| formula | symmetry | theory | result |
|---|---|---|---|
| pyrochlore Tl2Ru2O7 | - | PBEsol | cell volume V 1067 Å³; number of atoms in the cell 88 |
| Ba2In2O5 | C2/m | r2SCAN+D3(BJ)-ATM | conventional cell volume (Z = 2) 305.8 Å³ |
| Ti5Te3 | P63/mcm | PBE | unit cell volume (Z = 2) 307.5 Å³ |
| WMoAl4 | F222 | SevenNet-l3i5 (machine-learned potential) | unit cell volume 372.5 Å³; number of atoms in the cell 24 |
| BaSnTeO6 | P-6c2 | PBEsol | unit cell volume 284.2 Å³; number of formula units Z 2; volume per atom 15.79 Å³ |
| TiV | P-6m2 | PET-MAD-S 1.6 (machine-learned potential) | unit-cell volume 31.20 Å³; number of formula units Z 1 |
| Ba2Ga3Sn | Fmmm | r2SCAN | unit cell volume 1460 Å³; number of atoms in the cell 48 |
| Mo3Ag | Pm-3m | PET-OMat-S (machine-learned potential) | unit-cell volume (Z = 1) 63.61 Å³; volume per atom 15.90 Å³ |
| In6PbTe2 | I4mm | r2SCAN | volume of the unit cell (Z = 2) 563.9 Å³ |
| Ca11(CN2)2N6 | P42/mnm | r2SCAN | volume of the conventional unit cell (46 atoms) 750.3 Å³ |
| zincblende InN | - | PET-OMAD-S (machine-learned potential) | volume of the unit cell 124.3 Å³; number of atoms in the cell 8 |
| CaMn2P2 | P-3m1 | r2SCAN | volume of the conventional unit cell 97.10 Å³; number of atoms in the cell 5 |